Calculated properties

WMoS4 (Cm) | PBE+D3(BJ) | cell volume V: 414.5 Å³ | number of formula units Z: 4 | volume per atom: 17.27 Å³
Cu<sub>2</sub>GeO<sub>5</sub> (R-3m) | r2SCAN | cell volume V (hexagonal axes, 24 atoms): 278.6 Å³
LiBaRh (R-3m) | r2SCAN | cell volume V (hexagonal axes, Z = 6): 616.9 Å³
In<sub>6</sub>P<sub>5</sub>As (P-4m2) | PBEsol | cell volume V: 310.0 Å³ | number of atoms in the cell: 12
GdFClI (R3m) | SevenNet-l3i5+D3(BJ) (machine-learned potential) | cell volume V (hexagonal axes, Z = 3): 299.9 Å³
Ba2TiSnO6 (Fm-3m) | SevenNet-0 (machine-learned potential) | cell volume V: 555.0 Å³ | number of formula units Z: 4
NbYN<sub>2</sub>O (Ima2) | PBEsol | cell volume V: 245.1 Å³ | number of formula units Z: 4
Ba<sub>3</sub>Li<sub>4</sub>As<sub>4</sub> (Immm) | r²SCAN+rVV10 | cell volume V (22 atoms): 527.6 Å³